First-principles data

When L12 TiAl3 in Pm-3m is calculated with anisotropic Eliashberg theory in r2SCAN, the anisotropic Migdal–Eliashberg critical temperature T$_c$ (r²SCAN, SOC-corrected where applicable) is 0.2 K.
When Ti$_6$ON$_2$ in Pnnm (spin-orbit: if heavy) is calculated with anisotropic Eliashberg theory in r2SCAN, the anisotropic Migdal–Eliashberg critical temperature T$_c$ (r²SCAN, SOC-corrected where applicable) is 0.0 K.